{"compound": "NaPSr", "space_group": "No. 189", "method": "G0W0@r²SCAN", "smallest direct energy gap from single-shot GW with r²SCAN orbitals and eigenvalues [eV]": 2.48, "G₀W₀/r²SCAN gap difference Eg(direct) − Eg(fundamental) [eV]": 0.00}